Calculated properties

With HSE06, as a correction to r2SCAN+rVV10, we obtain for a (010) slab of As1 S6 Sb3 (Pmc2_1, orthorhombic) (remark: a learned potential puts a cut that couldn't be used 0.07 J/m² lower) a surface IP (HSE06) of 6.71 eV and a surface electron affinity χ calculated with HSE06 of 5.27 eV.

With HSE06, as a correction to r2SCAN+rVV10, we obtain for a (001) slab of S2 Se1 Tl2 Zr1 (P2_1/m, monoclinic) (remark: about 0.5 eV more on a face of like energy) a surface IP (HSE06) of 4.27 eV and an E_vac − E_CBM (HSE06, most stable face) of 3.21 eV.

Calculations on a (01-12) slab of LiAuF6 (lithium hexafluoroaurate) (R-3, rhombohedral) with HSE06, as a correction to r2SCAN+rVV10 yield a surface IP (HSE06) of 11.25 eV and an E_vac − E_CBM (HSE06, most stable face) of 6.98 eV.

With HSE06, as a correction to r2SCAN+rVV10, we obtain for a (110) slab of F5 Mo1 O1 Tl2 (I4mm, tetragonal) (remark: from the mean of two faces 0.8 eV apart; the crystal distorts in a learned potential) a surface IP (HSE06) of 6.58 eV and a surface electron affinity χ calculated with HSE06 of 3.48 eV.

With HSE06, as a correction to r2SCAN+rVV10, we obtain for a (001) slab of K2CoCr4O14·2H2O (P-1, triclinic) a surface IP (HSE06) of 7.28 eV and an E_vac − E_CBM (HSE06, most stable face) of 4.65 eV.